Calculated properties

With r2SCAN with HSE06 band edges, we obtain for a missing S atom in spinel Y2MgS4 in Fd-3m (in the growth regime where the defect forms most readily) (remark: further charges may be stable) a charge-state +2 formation energy (EF at the VB maximum) of -2.63 eV, a charge-state +1 formation energy (EF at the VB maximum) of -0.43 eV and a charge-state 0 formation energy (EF at the VB maximum) of 2.29 eV.
Calculations on ordered Mg0.25Cd0.25Zn0.5Se in I-42m with r2SCAN yield a magnetic moment per atom of 0.00 Bohr magnetons per atom.
With r2SCAN, we obtain for TiVW6 in P4/mmm a Ti 3d orbital occupancy per atom of 2.9, a barycentre of the filled part of the Ti 3d band referenced to the Fermi energy of -1.63 eV, a V 3d orbital occupancy per atom of 3.9, a barycentre of the filled part of the V 3d band referenced to the Fermi energy of -1.59 eV, a W 5d orbital occupancy per atom of 5.0 and a barycentre of the filled part of the W 5d band referenced to the Fermi energy of -2.45 eV.
Calculations on MgSn3Cl8 in C222 with r2SCAN+rVV10 shifted to the HSE06 gap yield a refractive index n (λ → ∞) of 2.11, a high-frequency dielectric constant ε∞ of 4.47, a n at 589 nm of 2.31, an optical anisotropy Δn in the long-wavelength limit of 0.197, a birefringence at 589 nm of 0.369 and a photon energy at which the direct absorption coefficient reaches 1 μm⁻¹ of 2.45 eV.
Calculations on Sr3Ca3Pt3Ag2Au in C2 (+1.2% biaxial strain parallel to (100)) with HSE06 yield a volume of 27.2 Å³/atom.
Calculations on HgZn2In4Se9 in C2 with r2SCAN+rVV10 yield a ρ of 5.79 g cm⁻³, a decomposition energy ΔEd (compound minus competing phases) of 11 meV atom⁻¹ and a cohesive energy of 3.11 eV atom⁻¹.
With r2SCAN, we obtain for C54 RuAl2 an incompressibility of 184 GPa.
Calculations on Sr2In2O5(100) surface in C2/m (terminated by O over SrO, from the bulk band edges) with r2SCAN yield a surface electron affinity χ of 2.08 eV.